First-principles data

1. Sc2AlGeC in P4/mmm: r2SCAN shear modulus 70.1 GPa, Young's modulus 175 GPa, Poisson ratio 0.25, density 4.20 g/cm³, hydrostatic bulk modulus 117 GPa, universal anisotropy index 0.54
2. Mg₁₀MnBi₆Te₂ in Pm: r2SCAN+rVV10 shear modulus 15 GPa, Young's modulus 38 GPa
3. Cu₂TeS₃ in Cc: r2SCAN shear modulus 22.4 GPa, Young's modulus 59.1 GPa, Poisson ratio 0.32, density 4.82 g/cm³, hydrostatic bulk modulus 54.1 GPa, universal anisotropy index 2.1
4. Nb7O8 in Cmmm: r2SCAN shear modulus 124 GPa, Young's modulus 316 GPa
5. CoGa₃(NO₂)₄(NO₃)₁₆ in C2: r2SCAN+rVV10 shear modulus 9 GPa, Young's modulus 23 GPa
6. Pr₂CoPtO₆ in P2₁/c: r2SCAN+U shear modulus 54.7 GPa, Young's modulus 149 GPa, Poisson ratio 0.36, density 8.41 g/cm³, hydrostatic bulk modulus 175 GPa, universal anisotropy index 0.51
7. LaAu₃Zn₂ in Cmcm: r2SCAN shear modulus 15.4 GPa, Young's modulus 43.5 GPa, Poisson ratio 0.41, density 11.8 g/cm³, hydrostatic bulk modulus 83.2 GPa, universal anisotropy index 2.3
8. GaZr₆N₄ in Cmcm: PBEsol shear modulus 106 GPa, Young's modulus 269 GPa